Calculated properties

| Formula | Symmetry | experiment | Method | Result |
|---|---|---|---|---|
| ZnBeBr4 | I222 | - | r2SCAN+rVV10 | D_calc 3.87 g/cm3; E_compound − E_competing phases 26 meV per atom; crystal binding energy relative to isolated atoms 2.96 eV per atom |
| H30Si14C6O25 | P-6 | - | r2SCAN+rVV10 | D_calc 1.54 g/cm3; E_compound − E_competing phases 34 meV per atom; crystal binding energy relative to isolated atoms 5.00 eV per atom |
| GdCd2 | P6/mmm | - | r2SCAN meta-GGA | D_calc 8.59 g/cm3; E_compound − E_competing phases -47 meV per atom; crystal binding energy relative to isolated atoms 2.42 eV per atom; density of states at the Fermi level 0.61 per eV per atom |
| Na5I4Cl | Cmc2_1 | - | DFT (PBE) | D_calc 3.22 g/cm3; E_compound − E_competing phases 21 meV per atom; crystal binding energy relative to isolated atoms 2.58 eV per atom |
| CaAu2 | Imma | - | DFT (PBE) | D_calc 10.44 g/cm3; E_compound − E_competing phases -44 meV per atom; crystal binding energy relative to isolated atoms 3.39 eV per atom; density of states at the Fermi level 0.32 per eV per atom |
| rock-salt neodymium monotelluride | - | density 7.4 g/cm³ (cubic, theoretical density) | DFT (PBE) | D_calc 7.01 g/cm3; E_compound − E_competing phases -140 meV per atom; density of states at the Fermi level 0.59 per eV per atom |
| Te2SeO7 | Pmn21 | density 4.82 g/cm³ (directly measured density, not X-ray) | r2SCAN+rVV10 | D_calc 4.92 g/cm3; E_compound − E_competing phases 37 meV per atom; crystal binding energy relative to isolated atoms 3.70 eV per atom |
| TiFe6Co3 | Pmmm | - | DFT (PBE) | D_calc 7.86 g/cm3; E_compound − E_competing phases 35 meV per atom; crystal binding energy relative to isolated atoms 5.09 eV per atom; density of states at the Fermi level 0.66 per eV per atom |
| RbYS2 | R-3m | - | r2SCAN+rVV10 | D_calc 3.67 g/cm3; E_compound − E_competing phases -205 meV per atom; crystal binding energy relative to isolated atoms 5.01 eV per atom |
| Cs2FeCuH6 | P-3m1 | - | r2SCAN meta-GGA | D_calc 4.11 g/cm3; E_compound − E_competing phases 2 meV per atom; crystal binding energy relative to isolated atoms 2.55 eV per atom |
| uranium nitride chloride | R-3m | - | r2SCAN+rVV10 | D_calc 8.00 g/cm3; E_compound − E_competing phases 38 meV per atom; crystal binding energy relative to isolated atoms 6.07 eV per atom |
| LiCoAl2 | Fm-3m | - | DFT (PBEsol) | D_calc 4.07 g/cm3; density of states at the Fermi level 0.55 per eV per atom |
| Er2NiSn6 | Cmmm | - | DFT-LDA | D_calc 9.15 g/cm3; density of states at the Fermi level 0.33 per eV per atom |
| LiAl7 | P4/mmm | - | DFT (PBEsol) | D_calc 2.50 g/cm3; density of states at the Fermi level 0.36 per eV per atom |
| chromium tetraboride | Immm | CrB4 (orthorhombic, Pnnm): density 4.25 g/cm³ | r2SCAN meta-GGA | D_calc 4.30 g/cm3; E_compound − E_competing phases 9 meV per atom; crystal binding energy relative to isolated atoms 5.91 eV per atom; density of states at the Fermi level 0.08 per eV per atom |
| Sc2VReC4 | P-6m2 | - | r2SCAN meta-GGA | D_calc 7.27 g/cm3; E_compound − E_competing phases 121 meV per atom; crystal binding energy relative to isolated atoms 6.80 eV per atom; density of states at the Fermi level 0.26 per eV per atom |